First-principles data

Crystal  Space group  System  Functional  Remark  Lowest stable q [e]
α-Al2O3  R-3c  Cl on O's site next to N on O's site  HSE  shallow levels aren't counted  0
hafnium zirconate  No. 7  Sc(Hf)-La(Hf) complex, an ordered alloy  HSE  shallow levels aren't counted  -2